First-principles data

compound  symmetry  method  result
SrAu3Al3  P21/m  r²SCAN  ε″ (interband, 0.5 eV) 86; ε″ (interband, 0.75 eV) 50; ε″ (interband, 1 eV) 32; ε″ (interband, 1.25 eV) 28; ε″ (interband, 1.5 eV) 20; ε″ (interband, 2 eV) 12
As1 S1 Tm1  Pnma  r²SCAN  ε″ (interband, 0.5 eV) 32; ε″ (interband, 0.75 eV) 38; ε″ (interband, 1 eV) 27; ε″ (interband, 1.25 eV) 27; ε″ (interband, 1.5 eV) 31; ε″ (interband, 2 eV) 12
Ga2 La1 Pd2  P4/nmm  r²SCAN  ε″ (interband, 3 eV) 6.8; ε″ (interband, 5 eV) 6.3
Cu2GeTe2  C2/c  r2SCAN+rVV10  ε″ (interband, 3 eV) 15; ε″ (interband, 5 eV) 9.2
Li1 Sc1 Tl2  P4/mmm  r²SCAN  ε″ (interband, 3 eV) 13; ε″ (interband, 5 eV) 3.4
Al3 Au5 Sr1  Cmcm  r²SCAN  ε″ (interband, 3 eV) 8.5; ε″ (interband, 5 eV) 5.0
ThNiAl4Si2  P4/mmm  r²SCAN  ε″ (interband, 3 eV) 21; ε″ (interband, 5 eV) 9.0
NpNi4Hg  F-43m  r²SCAN  ε″ (interband, 0.5 eV) 65; ε″ (interband, 0.75 eV) 54; ε″ (interband, 1 eV) 48; ε″ (interband, 1.25 eV) 42; ε″ (interband, 1.5 eV) 35; ε″ (interband, 2 eV) 25
Au2 Pt2 Y5  Cmce  r²SCAN  ε″ (interband, 3 eV) 7.2; ε″ (interband, 5 eV) 7.0
ordered Y₂BiAs₀.₅P₀.₅  P2/m  r2SCAN+rVV10  ε″ (interband, 3 eV) 13; ε″ (interband, 5 eV) 9.4
La2TiIr4Ge3  P-4m2  r²SCAN  ε″ (interband, 3 eV) 17; ε″ (interband, 5 eV) 10
Cu1 Ir3 Sn4 Sr2  P4̄m2  r²SCAN  ε″ (interband, 0.5 eV) 84; ε″ (interband, 0.75 eV) 59; ε″ (interband, 1 eV) 37; ε″ (interband, 1.25 eV) 25; ε″ (interband, 1.5 eV) 19; ε″ (interband, 2 eV) 11
Pt1 Si2  Cmce  r²SCAN  ε″ (interband, 3 eV) 18; ε″ (interband, 5 eV) 11
Ba3 In2 Si4  C2/m  r²SCAN  ε″ (interband, 3 eV) 19; ε″ (interband, 5 eV) 6.5
Ca2 Ir12 Si7  P6̄  r²SCAN  ε″ (interband, 3 eV) 16; ε″ (interband, 5 eV) 8.4
Au1 Bi1 Mg3  P2₁/m  r²SCAN  ε″ (interband, 0.5 eV) 37; ε″ (interband, 0.75 eV) 33; ε″ (interband, 1 eV) 26; ε″ (interband, 1.25 eV) 24; ε″ (interband, 1.5 eV) 25; ε″ (interband, 2 eV) 24